Calculated properties

We ran HSE06 + spin-orbit coupling on NaCuSe in P4/nmm and found that its undoped conductivity over relaxation time (600 K) is 5.2e-05 ×10¹⁸ per Ω m s and its undoped conductivity over relaxation time (900 K) is 0.0046 ×10¹⁸ per Ω m s. We ran HSE06 + spin-orbit coupling on NiTaTe<sub>5</sub> in Cmcm and found that its undoped conductivity over relaxation time (a, 300 K) is 340 ×10¹⁸ per Ω m s, its undoped conductivity over relaxation time (a, 600 K) is 340 ×10¹⁸ per Ω m s, its undoped conductivity over relaxation time (a, 900 K) is 330 ×10¹⁸ per Ω m s, its undoped conductivity over relaxation time (b, 300 K) is 28 ×10¹⁸ per Ω m s, its undoped conductivity over relaxation time (b, 600 K) is 29 ×10¹⁸ per Ω m s and its undoped conductivity over relaxation time (b, 900 K) is 30 ×10¹⁸ per Ω m s. We ran HSE06 + spin-orbit coupling on BiOS in I4/mmm and found that its undoped conductivity over relaxation time (a, 600 K) is 0.0028 ×10¹⁸ per Ω m s, its undoped conductivity over relaxation time (a, 900 K) is 0.088 ×10¹⁸ per Ω m s, its undoped conductivity over relaxation time (c, 600 K) is 0.00065 ×10¹⁸ per Ω m s and its undoped conductivity over relaxation time (c, 900 K) is 0.022 ×10¹⁸ per Ω m s. When Hf3N4 in C2/m is calculated with HSE06 + spin-orbit coupling, the undoped conductivity over relaxation time (900 K) is 0.00010 ×10¹⁸ per Ω m s. We ran r2SCAN + spin-orbit coupling on Li4Ba3Sb4 in Immm (remark: The undoped crystal's own electrons and holes change the coefficient by 10 μV/K or more up to 10²⁰ per cm³ at 300 K, up to 10²⁰ at 600 K and up to 10²⁰ at 900 K, and the second set's often at heavier doping and lower temperature too. Those values, of which some even have their sign reversed, hang on the overlap, and on giving electrons and holes the same relaxation time. r2SCAN can close a real gap. HSE06 gives these bands a gap of 0.02 eV) and found that its undoped conductivity over relaxation time (c, 300 K) is 1.6 ×10¹⁸ per Ω m s, its undoped conductivity over relaxation time (c, 600 K) is 2.6 ×10¹⁸ per Ω m s and its undoped conductivity over relaxation time (c, 900 K) is 3.4 ×10¹⁸ per Ω m s. When HgS<sub>2</sub>Zn in Cm is calculated with HSE06 + spin-orbit coupling, the undoped conductivity over relaxation time (best conducting, 900 K) is 0.00044 ×10¹⁸ per Ω m s, the undoped conductivity over relaxation time (second, 900 K) is 0.00041 ×10¹⁸ per Ω m s and the undoped conductivity over relaxation time (third, 900 K) is 0.00037 ×10¹⁸ per Ω m s. When InS<sub>6</sub>Sb<sub>3</sub> in P2<sub>1</sub>/m is calculated with r2SCAN + spin-orbit coupling (remark: The undoped crystal's own electrons and holes change the coefficient by 10 μV/K or more up to 10¹⁸ per cm³ at 900 K, and the second set's often at heavier doping and lower temperature too. Those values hang on the gap, and on giving electrons and holes the same relaxation time. r2SCAN usually makes a gap too narrow. HSE06 gives these bands a gap of 1.73 eV), the undoped conductivity over relaxation time (best conducting, 900 K) is 0.010 ×10¹⁸ per Ω m s, the undoped conductivity over relaxation time (second, 900 K) is 0.0011 ×10¹⁸ per Ω m s and the undoped conductivity over relaxation time (third, 900 K) is 0.00059 ×10¹⁸ per Ω m s. We ran r2SCAN + spin-orbit coupling on BeCd<sub>2</sub>O<sub>3</sub> in Cmc2<sub>1</sub> (remark: The undoped crystal's own electrons and holes change the coefficient by 10 μV/K or more up to 10¹⁸ per cm³ at 900 K, and the second set's often at heavier doping and lower temperature too. Those values hang on the gap, and on giving electrons and holes the same relaxation time. r2SCAN usually makes a gap too narrow. HSE06 gives these bands a gap of 2.15 eV) and found that its undoped conductivity over relaxation time (900 K) is 0.0078 ×10¹⁸ per Ω m s. We ran r2SCAN + spin-orbit coupling on Ca<sub>2</sub>P<sub>2</sub>Zn in Cmc2<sub>1</sub> and found that its undoped conductivity over relaxation time (600 K) is 1.5e-05 ×10¹⁸ per Ω m s and its undoped conductivity over relaxation time (900 K) is 0.0020 ×10¹⁸ per Ω m s. When ZnPdTeO6 in P-31c, #163 is calculated with r2SCAN + spin-orbit coupling, the undoped conductivity over relaxation time (a, 900 K) is 0.00019 ×10¹⁸ per Ω m s. We ran HSE06 + spin-orbit coupling on ScNbS4 in C2/m and found that its undoped conductivity over relaxation time (best conducting, 300 K) is 0.0073 ×10¹⁸ per Ω m s, its undoped conductivity over relaxation time (best conducting, 600 K) is 0.55 ×10¹⁸ per Ω m s, its undoped conductivity over relaxation time (best conducting, 900 K) is 3.1 ×10¹⁸ per Ω m s, its undoped conductivity over relaxation time (second, 300 K) is 0.0052 ×10¹⁸ per Ω m s, its undoped conductivity over relaxation time (second, 600 K) is 0.32 ×10¹⁸ per Ω m s and its undoped conductivity over relaxation time (second, 900 K) is 1.5 ×10¹⁸ per Ω m s. We ran r2SCAN + spin-orbit coupling on klockmannite CuSe in P63/mmc (remark: The undoped crystal's own electrons and holes change the coefficient by 10 μV/K or more up to 10²¹ per cm³ at 300 K, up to 10²¹ at 600 K and up to 10²¹ at 900 K, and the second set's often at heavier doping and lower temperature too. Those values hang on the overlap, and on giving electrons and holes the same relaxation time. r2SCAN can close a real gap) and found that its undoped conductivity over relaxation time (300 K) is 220 ×10¹⁸ per Ω m s, its undoped conductivity over relaxation time (600 K) is 210 ×10¹⁸ per Ω m s and its undoped conductivity over relaxation time (900 K) is 210 ×10¹⁸ per Ω m s. We ran r2SCAN + spin-orbit coupling on Bi<sub>6</sub>GeTe<sub>10</sub> in R-3m (remark: The undoped crystal's own electrons and holes change the coefficient by 10 μV/K or more up to 10¹⁹ per cm³ at 300 K, up to 10²⁰ at 600 K and up to 10²⁰ at 900 K, and the second set's often at heavier doping and lower temperature too. Those values, of which some even have their sign reversed, hang on the gap, and on giving electrons and holes the same relaxation time. r2SCAN usually makes a gap too narrow. HSE06 gives these bands a gap of 0.02 eV) and found that its undoped conductivity over relaxation time (a, 300 K) is 0.72 ×10¹⁸ per Ω m s, its undoped conductivity over relaxation time (a, 600 K) is 3.2 ×10¹⁸ per Ω m s and its undoped conductivity over relaxation time (a, 900 K) is 6.8 ×10¹⁸ per Ω m s. When Ag<sub>3</sub>BiCd<sub>2</sub>O<sub>6</sub> in C2/m is calculated with r2SCAN + spin-orbit coupling (remark: The undoped crystal's own electrons and holes change the coefficient by 10 μV/K or more up to 10²¹ per cm³ at 300 K, up to 10²¹ at 600 K and up to 10²¹ at 900 K, and the second set's often at heavier doping and lower temperature too. Those values, of which some even have their sign reversed, hang on the overlap, and on giving electrons and holes the same relaxation time. r2SCAN can close a real gap. HSE06 gives these bands a gap of 0.76 eV), the undoped conductivity over relaxation time (third, 300 K) is 4.0 ×10¹⁸ per Ω m s, the undoped conductivity over relaxation time (third, 600 K) is 8.0 ×10¹⁸ per Ω m s and the undoped conductivity over relaxation time (third, 900 K) is 12 ×10¹⁸ per Ω m s. We ran HSE06 + spin-orbit coupling on Ca<sub>3</sub>Sb<sub>4</sub>Sr<sub>2</sub> in P2<sub>1</sub>/c and found that its undoped conductivity over relaxation time (third, 300 K) is 0.00022 ×10¹⁸ per Ω m s, its undoped conductivity over relaxation time (third, 600 K) is 0.072 ×10¹⁸ per Ω m s and its undoped conductivity over relaxation time (third, 900 K) is 0.55 ×10¹⁸ per Ω m s. We ran r2SCAN + spin-orbit coupling on BaNaP in P-62m and found that its undoped conductivity over relaxation time (a, 600 K) is 1e-05 ×10¹⁸ per Ω m s, its undoped conductivity over relaxation time (a, 900 K) is 0.0011 ×10¹⁸ per Ω m s, its undoped conductivity over relaxation time (c, 600 K) is 3.8e-05 ×10¹⁸ per Ω m s and its undoped conductivity over relaxation time (c, 900 K) is 0.0042 ×10¹⁸ per Ω m s. When As<sub>3</sub>BiGa<sub>4</sub> in Amm2 is calculated with r2SCAN + spin-orbit coupling (remark: The undoped crystal's own electrons and holes change the coefficient by 10 μV/K or more up to 10¹⁹ per cm³ at 300 K, up to 10²⁰ at 600 K and up to 10²⁰ at 900 K, and the second set's often at heavier doping and lower temperature too. Those values, of which some even have their sign reversed, hang on the overlap, and on giving electrons and holes the same relaxation time. r2SCAN can close a real gap. HSE06 gives these bands a gap of 0.04 eV), the undoped conductivity over relaxation time (c, 300 K) is 1.5 ×10¹⁸ per Ω m s, the undoped conductivity over relaxation time (c, 600 K) is 4.0 ×10¹⁸ per Ω m s and the undoped conductivity over relaxation time (c, 900 K) is 7.3 ×10¹⁸ per Ω m s. We ran r2SCAN + spin-orbit coupling on BaCuLaSSe<sub>2</sub> in Cmcm and found that its undoped conductivity over relaxation time (900 K) is 0.0014 ×10¹⁸ per Ω m s. We ran r2SCAN + spin-orbit coupling on Ba2Ag2TeSF2 in P4mm and found that its undoped conductivity over relaxation time (900 K) is 0.00018 ×10¹⁸ per Ω m s. When AsB<sub>2</sub>Ir<sub>5</sub>Mg<sub>2</sub> in P4/mbm is calculated with r2SCAN + spin-orbit coupling (remark: The undoped crystal's own electrons and holes change the coefficient by 10 μV/K or more up to 10²¹ per cm³ at 300 K, up to 10²¹ at 600 K and up to 10²¹ at 900 K, and the second set's often at heavier doping and lower temperature too. Those values, of which some even have their sign reversed, hang on the overlap, and on giving electrons and holes the same relaxation time. r2SCAN can close a real gap), the undoped conductivity over relaxation time (a, 300 K) is 110 ×10¹⁸ per Ω m s, the undoped conductivity over relaxation time (a, 600 K) is 110 ×10¹⁸ per Ω m s, the undoped conductivity over relaxation time (a, 900 K) is 110 ×10¹⁸ per Ω m s, the undoped conductivity over relaxation time (c, 300 K) is 510 ×10¹⁸ per Ω m s, the undoped conductivity over relaxation time (c, 600 K) is 510 ×10¹⁸ per Ω m s and the undoped conductivity over relaxation time (c, 900 K) is 510 ×10¹⁸ per Ω m s. When Ag2HfTeO6 in R3 is calculated with r2SCAN + spin-orbit coupling (remark: The undoped crystal's own electrons and holes change the coefficient by 10 μV/K or more up to 10¹⁹ per cm³ at 900 K, and the second set's often at heavier doping and lower temperature too. Those values, of which some even have their sign reversed, hang on the gap, and on giving electrons and holes the same relaxation time. r2SCAN usually makes a gap too narrow. HSE06 gives these bands a gap of 2.31 eV), the undoped conductivity over relaxation time (900 K) is 0.018 ×10¹⁸ per Ω m s. When Sr3SiO in Imma is calculated with r2SCAN + spin-orbit coupling (remark: The undoped crystal's own electrons and holes change the coefficient by 10 μV/K or more up to 10¹⁸ per cm³ at 600 K and up to 10¹⁹ at 900 K, and the second set's often at heavier doping and lower temperature too. Those values hang on the gap, and on giving electrons and holes the same relaxation time. r2SCAN usually makes a gap too narrow. HSE06 gives these bands a gap of 0.58 eV), the undoped conductivity over relaxation time (a, 300 K) is 0.00079 ×10¹⁸ per Ω m s, the undoped conductivity over relaxation time (a, 600 K) is 0.097 ×10¹⁸ per Ω m s, the undoped conductivity over relaxation time (a, 900 K) is 0.65 ×10¹⁸ per Ω m s, the undoped conductivity over relaxation time (b, 300 K) is 0.00070 ×10¹⁸ per Ω m s, the undoped conductivity over relaxation time (b, 600 K) is 0.096 ×10¹⁸ per Ω m s and the undoped conductivity over relaxation time (b, 900 K) is 0.64 ×10¹⁸ per Ω m s. When AsBa<sub>6</sub>P<sub>3</sub> in R3 is calculated with r2SCAN + spin-orbit coupling (remark: The undoped crystal's own electrons and holes change the coefficient by 10 μV/K or more up to 10¹⁸ per cm³ at 900 K, and the second set's often at heavier doping and lower temperature too. Those values hang on the gap, and on giving electrons and holes the same relaxation time. r2SCAN usually makes a gap too narrow. HSE06 gives these bands a gap of 1.43 eV), the undoped conductivity over relaxation time (a, 900 K) is 0.010 ×10¹⁸ per Ω m s and the undoped conductivity over relaxation time (c, 900 K) is 0.017 ×10¹⁸ per Ω m s. We ran r2SCAN + spin-orbit coupling on K<sub>2</sub>P<sub>2</sub>S<sub>6</sub> in Immm and found that its undoped conductivity over relaxation time (900 K) is 9.6e-05 ×10¹⁸ per Ω m s. We ran HSE06 + spin-orbit coupling on AuBaFTe in P4/nmm and found that its undoped conductivity over relaxation time (a, 900 K) is 0.0024 ×10¹⁸ per Ω m s and its undoped conductivity over relaxation time (c, 900 K) is 0.00017 ×10¹⁸ per Ω m s. When CuS<sub>7</sub>SnY<sub>3</sub> in P6<sub>3</sub> is calculated with r2SCAN + spin-orbit coupling, the undoped conductivity over relaxation time (a, 900 K) is 5.6e-05 ×10¹⁸ per Ω m s and the undoped conductivity over relaxation time (c, 900 K) is 0.00020 ×10¹⁸ per Ω m s. We ran r2SCAN + spin-orbit coupling on B<sub>6</sub>Ba<sub>7</sub>O<sub>18</sub>Pd in R-3 (remark: The holes are so heavy that they may hop rather than move in bands, which the calculation assumes) and found that its undoped conductivity over relaxation time (900 K) is 2.2e-05 ×10¹⁸ per Ω m s. When As<sub>3</sub>Cd<sub>2</sub>PSn<sub>2</sub> in C2 is calculated with HSE06 + spin-orbit coupling, the undoped conductivity over relaxation time (third, 300 K) is 4.2e-05 ×10¹⁸ per Ω m s, the undoped conductivity over relaxation time (third, 600 K) is 0.018 ×10¹⁸ per Ω m s and the undoped conductivity over relaxation time (third, 900 K) is 0.17 ×10¹⁸ per Ω m s. We ran r2SCAN + spin-orbit coupling on AgCd2InSe4 in I-42m (remark: The undoped crystal's own electrons and holes change the coefficient by 10 μV/K or more up to 10¹⁹ per cm³ at 900 K, and the second set's often at heavier doping and lower temperature too. Those values hang on the gap, and on giving electrons and holes the same relaxation time. r2SCAN usually makes a gap too narrow. HSE06 gives these bands a gap of 1.13 eV) and found that its undoped conductivity over relaxation time (600 K) is 0.0076 ×10¹⁸ per Ω m s and its undoped conductivity over relaxation time (900 K) is 0.11 ×10¹⁸ per Ω m s. We ran HSE06 + spin-orbit coupling on Ca<sub>2</sub>CuMg<sub>2</sub>P<sub>3</sub> in P6<sub>3</sub>/mmc and found that its undoped conductivity over relaxation time (600 K) is 0.00014 ×10¹⁸ per Ω m s and its undoped conductivity over relaxation time (900 K) is 0.010 ×10¹⁸ per Ω m s. We ran HSE06 + spin-orbit coupling on AsAuSn in C2 and found that its undoped conductivity over relaxation time (third, 300 K) is 0.039 ×10¹⁸ per Ω m s, its undoped conductivity over relaxation time (third, 600 K) is 0.43 ×10¹⁸ per Ω m s and its undoped conductivity over relaxation time (third, 900 K) is 1.4 ×10¹⁸ per Ω m s. We ran r2SCAN + spin-orbit coupling on Cd<sub>7</sub>Te<sub>8</sub>Zn in F-43m (remark: The undoped crystal's own electrons and holes change the coefficient by 10 μV/K or more up to 10¹⁸ per cm³ at 900 K, and the second set's often at heavier doping and lower temperature too. Those values hang on the gap, and on giving electrons and holes the same relaxation time. r2SCAN usually makes a gap too narrow. HSE06 gives these bands a gap of 1.32 eV) and found that its undoped conductivity over relaxation time (600 K) is 0.00028 ×10¹⁸ per Ω m s and its undoped conductivity over relaxation time (900 K) is 0.012 ×10¹⁸ per Ω m s.